Computed values

UppASD on a fit to orders in HSE06 predicts that FeAgRbF6 (space group P-421m) (couplings: orders-hse06, transition: Néel, kelvin: 300) has a linewidth of the highest spin-wave mode at room temperature of 7.8 THz and a T_N used for spin dynamics of 347 K.